[DFT (r2SCAN)] La3Ag4P4O2 (space group I4/mmm, No. 139): interband ε2 (3 eV) = 12, interband ε2 (5 eV) = 7.2
[DFT (r2SCAN)] LaPd4Sb2 (space group P42/mnm, No. 136): interband ε2 (3 eV) = 9.6, interband ε2 (5 eV) = 6.7
[DFT (r2SCAN)] La2Rh3Ir2B4 (space group Fmmm, No. 69): interband ε2 (0.5 eV) = 30, interband ε2 (0.75 eV) = 28, interband ε2 (1 eV) = 31, interband ε2 (1.25 eV) = 24, interband ε2 (1.5 eV) = 24, interband ε2 (2 eV) = 19
[DFT (r2SCAN)] V2MnRu5 (space group I4/mmm, No. 139): interband ε2 (3 eV) = 27, interband ε2 (5 eV) = 8.7
[r²SCAN+rVV10] Sr2InBi2 (space group Cmc21, No. 36): interband ε2 (3 eV) = 16, interband ε2 (5 eV) = 5.4
[DFT (r2SCAN)] Hf2Pt9In (space group P4/mmm, No. 123): interband ε2 (3 eV) = 23, interband ε2 (5 eV) = 10
[DFT (r2SCAN)] Mg2RhAu (space group P4/mmm, No. 123): interband ε2 (3 eV) = 11, interband ε2 (5 eV) = 3.3
[DFT (r2SCAN)] La3Ti2N6 (space group I4/mmm, No. 139): interband ε2 (0.5 eV) = 3.8, interband ε2 (0.75 eV) = 1.0, interband ε2 (1 eV) = 3.7, interband ε2 (1.25 eV) = 1.3, interband ε2 (1.5 eV) = 1.0, interband ε2 (2 eV) = 5.5
[DFT (r2SCAN)] Sc4Ir3Pt (space group P4/mmm, No. 123): interband ε2 (0.5 eV) = 78, interband ε2 (0.75 eV) = 59, interband ε2 (1 eV) = 45, interband ε2 (1.25 eV) = 34, interband ε2 (1.5 eV) = 20, interband ε2 (2 eV) = 9.9
[DFT (r2SCAN)] Hf8RhPd3 (space group P4/mmm): interband ε2 (0.5 eV) = 47, interband ε2 (0.75 eV) = 35, interband ε2 (1 eV) = 25, interband ε2 (1.25 eV) = 25, interband ε2 (1.5 eV) = 23, interband ε2 (2 eV) = 26
[DFT (r2SCAN)] ordered Mg2.5Zn0.5Al (space group Cmcm, No. 63): interband ε2 (3 eV) = 4.1, interband ε2 (5 eV) = 0.98
[DFT (r2SCAN)] HfAuZn2 (space group P4/mmm, No. 123): interband ε2 (3 eV) = 8.6, interband ε2 (5 eV) = 11
[DFT (r2SCAN)] Mg4IrPdGe2 (space group P-6m2, No. 187): interband ε2 (3 eV) = 12, interband ε2 (5 eV) = 7.4
[DFT (r2SCAN)] La2Pd4ZnAs3 (space group P-4m2, No. 115): interband ε2 (0.5 eV) = 73, interband ε2 (0.75 eV) = 34, interband ε2 (1 eV) = 20, interband ε2 (1.25 eV) = 17, interband ε2 (1.5 eV) = 16, interband ε2 (2 eV) = 13
[DFT (r2SCAN)] Sr2NiIrZn6 (space group R-3m, No. 166): interband ε2 (0.5 eV) = 59, interband ε2 (0.75 eV) = 34, interband ε2 (1 eV) = 19, interband ε2 (1.25 eV) = 17, interband ε2 (1.5 eV) = 15, interband ε2 (2 eV) = 11
[DFT (r2SCAN)] Rh2FeSb (space group I4/mmm, No. 139): interband ε2 (0.5 eV) = 28, interband ε2 (0.75 eV) = 26, interband ε2 (1 eV) = 24, interband ε2 (1.25 eV) = 19, interband ε2 (1.5 eV) = 17, interband ε2 (2 eV) = 22
[DFT (r2SCAN)] CuZn2Ga (space group Pmmn, No. 59): interband ε2 (3 eV) = 14, interband ε2 (5 eV) = 4.4
[DFT (r2SCAN)] Ti2Co3In (space group P4/mmm, No. 123): interband ε2 (0.5 eV) = 9.0, interband ε2 (0.75 eV) = 13, interband ε2 (1 eV) = 18, interband ε2 (1.25 eV) = 25, interband ε2 (1.5 eV) = 20, interband ε2 (2 eV) = 28
[DFT (r2SCAN)] CaPdAl (space group P-62m, No. 189): interband ε2 (0.5 eV) = 103, interband ε2 (0.75 eV) = 54, interband ε2 (1 eV) = 27, interband ε2 (1.25 eV) = 24, interband ε2 (1.5 eV) = 16, interband ε2 (2 eV) = 9.7
[DFT (r2SCAN)] NbPd5Pt6 (space group Immm, No. 71): interband ε2 (0.5 eV) = 148, interband ε2 (0.75 eV) = 93, interband ε2 (1 eV) = 63, interband ε2 (1.25 eV) = 46, interband ε2 (1.5 eV) = 42, interband ε2 (2 eV) = 30
[DFT (r2SCAN)] Fe2Rh4InAl (space group P4/mmm, No. 123): interband ε2 (3 eV) = 18, interband ε2 (5 eV) = 6.0
[DFT (r2SCAN)] V3Mn4Al (space group Pmmm, No. 47): interband ε2 (0.5 eV) = 41, interband ε2 (0.75 eV) = 25, interband ε2 (1 eV) = 18, interband ε2 (1.25 eV) = 19, interband ε2 (1.5 eV) = 21, interband ε2 (2 eV) = 22
[DFT (r2SCAN)] Ba2Pt6InGa (space group R-3m, No. 166): interband ε2 (0.5 eV) = 49, interband ε2 (0.75 eV) = 34, interband ε2 (1 eV) = 37, interband ε2 (1.25 eV) = 27, interband ε2 (1.5 eV) = 27, interband ε2 (2 eV) = 15
[DFT (r2SCAN)] Sr3IrCu (space group Pmmn, No. 59): interband ε2 (3 eV) = 9.7, interband ε2 (5 eV) = 3.0